First-principles data

- Cu<sub>3</sub>As (copper arsenide) (space group P6<sub>3</sub>/mmc): PET-OMAD-S (machine-learned potential) cell volume V (Z = 2) 108.0 Å³, volume per atom 13.50 Å³
- scheelite-type ScVO<sub>4</sub>: r2SCAN cell volume V (24 atoms) 249.9 Å³
- Ru<sub>4</sub>NiGe<sub>5</sub> (ruthenium nickel germanide) (space group C2/m): SevenNet-l3i5 (machine-learned potential) cell volume V (Z = 2) 275.7 Å³
- HfTa<sub>2</sub>N (hafnium tantalum nitride) (space group P4/nmm): PET-OMAD-S (machine-learned potential) cell volume (Z = 2) 118.0 Å³
- Mo2TiVSi4 (space group Pmm2): PBEsol unit-cell volume 113.0 Å³, number of atoms in the cell 8
- Ba<sub>2</sub>Te<sub>3</sub> (barium telluride) (space group I4<sub>1</sub>md): PBE unit cell volume (20 atoms) 796.5 Å³
- Cu<sub>2</sub>SnSSe<sub>2</sub> (space group Cmc2<sub>1</sub>): MACE-MPA-0 (machine-learned potential) volume of the unit cell 546.5 Å³, number of formula units Z 4
- Sn<sub>2</sub>GeSiAs<sub>4</sub> (space group I-42m): HSE06 volume of the unit cell 404.7 Å³, number of formula units Z 2
- Pd-Au-In compound Pd<sub>2</sub>AuIn (space group P4/mmm): LAK volume of the conventional unit cell (Z = 1) 72.10 Å³
- Mg-Ag-Cd compound Mg<sub>2</sub>Ag<sub>3</sub>Cd<sub>3</sub> (space group P-6m2): PET-OMAD-S (machine-learned potential) volume of the unit cell 146.8 Å³, number of atoms in the cell 8
- RbNa<sub>2</sub>As (rubidium sodium arsenide) (space group Fm-3m): LDA unit cell volume (16 atoms) 394.7 Å³
- Cs<sub>4</sub>CuBr<sub>3</sub> (cesium copper bromide) (space group Cmmm): PBEsol unit-cell volume 747.4 Å³, number of formula units Z 2
- Hf<sub>2</sub>ZrTa<sub>2</sub>FeOs<sub>6</sub>Ir<sub>3</sub>Al<sub>5</sub> (space group P1): r2SCAN unit cell volume 300.6 Å³, number of atoms in the cell 20
- W<sub>3</sub>GeSi<sub>5</sub> (space group Fmm2): PET-MAD-S 1.6 (machine-learned potential) conventional cell volume (Z = 4) 490.2 Å³, volume per atom 13.62 Å³
- BaC2 (space group R-3m): WC cell volume (hexagonal axes) 166.7 Å³, number of atoms in the cell 9
- Ce-Pd-Sn compound CePdSn (space group F-43m): PBEsol volume of the conventional unit cell (Z = 4) 290.5 Å³
- K<sub>2</sub>PdSe<sub>10</sub> (potassium palladium selenide) (space group Pbam): optB86b-vdW unit cell volume (Z = 4) 1486 Å³
- PrMnB<sub>4</sub> (praseodymium manganese boride) (space group Pbam): r2SCAN unit cell volume 256.8 Å³, number of formula units Z 4
- SrPtRh<sub>2</sub>O<sub>6</sub> (strontium platinum rhodium oxide) (space group Cmcm): r2SCAN unit cell volume (40 atoms) 560.8 Å³
- GeSiC (space group I-4m2): PBEsol unit cell volume 165.5 Å³, number of atoms in the cell 12
- PtNi2 (space group P2/m): PBEsol cell volume V (6 atoms) 72.66 Å³
- Li-Y-Au-Tl compound LiYAuTl (space group F-43m): LDA cell volume (16 atoms) 305.3 Å³, volume per atom 19.08 Å³
- Cs<sub>2</sub>ReF<sub>6</sub> (cesium rhenium fluoride) (space group Fm-3m): r2SCAN unit-cell volume 751.7 Å³, number of formula units Z 4, volume per atom 20.88 Å³
- Fe<sub>3</sub>AlH (iron aluminum hydride) (space group Pm-3m): LAK (remark: doubtful) cell volume V 53.62 Å³, number of formula units Z 1, volume per atom 10.72 Å³